Simulation summary

r²SCAN+rVV10 gives TiN(001) on ScPO4(100) (zircon type) a vertical distance across the interface of 2.11 angstrom.
r²SCAN+rVV10 gives Ru(0001) on Mg-ended KMgF3(001) (cubic perovskite type) a vertical distance across the interface of 2.50 angstrom.